C₉H₉Br₂CuN₂ (C2/m), p-type carriers by HSE06 + SOC (remark: The holes are so heavy that they may hop rather than move in bands, which the calculation assumes) -> max. power factor/τ (T = 600 K) 2.9 ×10¹⁰ W/(m K² s), max. power factor/τ (T = 900 K) 3.8 ×10¹⁰ W/(m K² s)
sodium arsenide (P6₃/mmc), p-type carriers by HSE06 + SOC -> max. power factor/τ (T = 300 K) 11 ×10¹⁰ W/(m K² s), max. power factor/τ (T = 600 K) 31 ×10¹⁰ W/(m K² s), max. power factor/τ (T = 900 K) 51 ×10¹⁰ W/(m K² s)
BaAgSb (P63/mmc), holes by HSE06 + SOC -> max. power factor/τ (T = 300 K) 2.0 ×10¹⁰ W/(m K² s), max. power factor/τ (T = 600 K) 7.2 ×10¹⁰ W/(m K² s), max. power factor/τ (T = 900 K) 14 ×10¹⁰ W/(m K² s)
Ca₂HfO₆Ti (P2₁/c), p-type carriers by r²SCAN + SOC -> max. power factor/τ (T = 300 K) 12 ×10¹⁰ W/(m K² s), max. power factor/τ (T = 600 K) 25 ×10¹⁰ W/(m K² s), max. power factor/τ (T = 900 K) 32 ×10¹⁰ W/(m K² s)
BaBi₂O₅ (Cmcm), p-type carriers by HSE06 + SOC -> maximum PF/τ at room temperature with a Seebeck coefficient of at least 100 μV/K in magnitude 10 ×10¹⁰ W/(m K² s), maximum PF/τ at 600 K with a Seebeck coefficient of at least 100 μV/K in magnitude 27 ×10¹⁰ W/(m K² s)
Na3MoO3N (Pmn21), electrons by r²SCAN + SOC -> max. power factor/τ (T = 300 K) 15 ×10¹⁰ W/(m K² s), max. power factor/τ (T = 600 K) 20 ×10¹⁰ W/(m K² s), max. power factor/τ (T = 900 K) 19 ×10¹⁰ W/(m K² s)
Cd₅OS₄ (I4̄m2), n-type carriers by r²SCAN + SOC -> max. power factor/τ (T = 300 K) 1.5 ×10¹⁰ W/(m K² s), max. power factor/τ (T = 600 K) 4.0 ×10¹⁰ W/(m K² s), max. power factor/τ (T = 900 K) 7.1 ×10¹⁰ W/(m K² s)
Cl₇Nb₃Te (P3̄m1), n-type carriers by HSE06 + SOC (remark: The electrons are so heavy that they may hop rather than move in bands, which the calculation assumes) -> max. power factor/τ (T = 300 K) 10 ×10¹⁰ W/(m K² s), max. power factor/τ (T = 600 K) 11 ×10¹⁰ W/(m K² s), max. power factor/τ (T = 900 K) 9.1 ×10¹⁰ W/(m K² s)
Ba2ZrS4 (I4/mmm), holes by r²SCAN + SOC (remark: The undoped crystal's own electrons and holes change the coefficient by 10 μV/K or more up to 10¹⁹ per cm³ at 900 K, and the second set's often at heavier doping and lower temperature too. Those values, of which some even have their sign reversed, hang on the gap, and on giving electrons and holes the same relaxation time. r2SCAN usually makes a gap too narrow. HSE06 gives these bands a gap of 1.35 eV) -> max. power factor/τ (T = 300 K) 16 ×10¹⁰ W/(m K² s), max. power factor/τ (T = 600 K) 36 ×10¹⁰ W/(m K² s), max. power factor/τ (T = 900 K) 48 ×10¹⁰ W/(m K² s)
Cu₂GeHgS₂Te₂ (Fmm2), n-type carriers by HSE06 + SOC -> max. power factor/τ (T = 300 K) 2.4 ×10¹⁰ W/(m K² s), max. power factor/τ (T = 600 K) 7.9 ×10¹⁰ W/(m K² s), max. power factor/τ (T = 900 K) 15 ×10¹⁰ W/(m K² s)
F₂H₄N₂Sn (C2/m), p-type carriers by r²SCAN + SOC -> max. power factor/τ (T = 300 K) 34 ×10¹⁰ W/(m K² s), max. power factor/τ (T = 600 K) 54 ×10¹⁰ W/(m K² s), max. power factor/τ (T = 900 K) 65 ×10¹⁰ W/(m K² s)
S₃Se₂Sr₆Te (C2/m), p-type carriers by r²SCAN + SOC -> max. power factor/τ (T = 300 K) 4.5 ×10¹⁰ W/(m K² s), max. power factor/τ (T = 600 K) 10 ×10¹⁰ W/(m K² s), max. power factor/τ (T = 900 K) 15 ×10¹⁰ W/(m K² s)
Ag₂BeS₄Si (I4̄), n-type carriers by HSE06 + SOC -> maximum PF/τ at room temperature with a Seebeck coefficient of at least 100 μV/K in magnitude 2.2 ×10¹⁰ W/(m K² s), maximum PF/τ at 600 K with a Seebeck coefficient of at least 100 μV/K in magnitude 11 ×10¹⁰ W/(m K² s), maximum PF/τ at 900 K with a Seebeck coefficient of at least 100 μV/K in magnitude 33 ×10¹⁰ W/(m K² s)
lithium tetrachloroaluminate (P2₁/c), n-type carriers by HSE06 + SOC -> max. power factor/τ (T = 300 K) 2.8 ×10¹⁰ W/(m K² s), max. power factor/τ (T = 600 K) 7.9 ×10¹⁰ W/(m K² s), max. power factor/τ (T = 900 K) 13 ×10¹⁰ W/(m K² s)
ordered Na₀.₅Li₂.₅Sn₂ (R3m), n-type carriers by r²SCAN + SOC (remark: The undoped crystal's own electrons and holes change the coefficient by 10 μV/K or more up to 10²¹ per cm³ at 300 K, up to 10²¹ at 600 K and up to 10²¹ at 900 K, and the second set's often at heavier doping and lower temperature too. Those values hang on the overlap, and on giving electrons and holes the same relaxation time. r2SCAN can close a real gap. HSE06 gives these bands no gap) -> max. power factor/τ (T = 300 K) 1.9 ×10¹⁰ W/(m K² s), max. power factor/τ (T = 600 K) 6.2 ×10¹⁰ W/(m K² s), max. power factor/τ (T = 900 K) 10 ×10¹⁰ W/(m K² s)
ordered Mg₀.₂₅Zn₀.₇₅S (P4̄3m), p-type carriers by r²SCAN + SOC -> max. power factor/τ (T = 300 K) 19 ×10¹⁰ W/(m K² s), max. power factor/τ (T = 600 K) 53 ×10¹⁰ W/(m K² s), max. power factor/τ (T = 900 K) 90 ×10¹⁰ W/(m K² s)
MgZnSnF6 (P312), electrons by r²SCAN + SOC -> max. power factor/τ (T = 300 K) 8.8 ×10¹⁰ W/(m K² s), max. power factor/τ (T = 600 K) 24 ×10¹⁰ W/(m K² s), max. power factor/τ (T = 900 K) 39 ×10¹⁰ W/(m K² s)
O₁₁Pb₉Ti (P4), n-type carriers by HSE06 + SOC -> maximum PF/τ at room temperature with a Seebeck coefficient of at least 100 μV/K in magnitude 4.8 ×10¹⁰ W/(m K² s)
BLiO₄Si (I4̄), n-type carriers by HSE06 + SOC -> max. power factor/τ (T = 300 K) 3.1 ×10¹⁰ W/(m K² s), max. power factor/τ (T = 600 K) 8.6 ×10¹⁰ W/(m K² s), max. power factor/τ (T = 900 K) 16 ×10¹⁰ W/(m K² s)
CaYCuTe3 (P21/m), electrons by HSE06 + SOC -> max. power factor/τ (T = 300 K) 5.9 ×10¹⁰ W/(m K² s), max. power factor/τ (T = 600 K) 11 ×10¹⁰ W/(m K² s), max. power factor/τ (T = 900 K) 17 ×10¹⁰ W/(m K² s)
wurtzite GaP (P63mc), holes by HSE06 + SOC -> max. power factor/τ (T = 300 K) 6.0 ×10¹⁰ W/(m K² s), max. power factor/τ (T = 600 K) 21 ×10¹⁰ W/(m K² s), max. power factor/τ (T = 900 K) 42 ×10¹⁰ W/(m K² s)
CaP2N4 (Cc), holes by HSE06 + SOC -> max. power factor/τ (T = 300 K) 15 ×10¹⁰ W/(m K² s), max. power factor/τ (T = 600 K) 32 ×10¹⁰ W/(m K² s), max. power factor/τ (T = 900 K) 40 ×10¹⁰ W/(m K² s)
stillwellite-type lead borophosphate, p-type carriers by HSE06 + SOC -> max. power factor/τ (T = 300 K) 15 ×10¹⁰ W/(m K² s), max. power factor/τ (T = 600 K) 20 ×10¹⁰ W/(m K² s), max. power factor/τ (T = 900 K) 23 ×10¹⁰ W/(m K² s)
Ba₂Ga₂MgP₄ (C2/m), p-type carriers by r²SCAN + SOC (remark: The undoped crystal's own electrons and holes change the coefficient by 10 μV/K or more up to 10¹⁹ per cm³ at 600 K and up to 10²⁰ at 900 K, and the second set's often at heavier doping and lower temperature too. Those values, of which some even have their sign reversed, hang on the gap, and on giving electrons and holes the same relaxation time. r2SCAN usually makes a gap too narrow. HSE06 gives these bands a gap of 0.91 eV) -> max. power factor/τ (T = 300 K) 23 ×10¹⁰ W/(m K² s), max. power factor/τ (T = 600 K) 45 ×10¹⁰ W/(m K² s), max. power factor/τ (T = 900 K) 64 ×10¹⁰ W/(m K² s)